lead zirconate/lanthanum indate heterostructure (substrate: PbZrO3(001)) / a dielectric-dependent hybrid + spin-orbit coupling (remark: this method failed a lab check: barrier for electrons) / barrier height for electrons going from the first layer to the second layer: 0.615 eV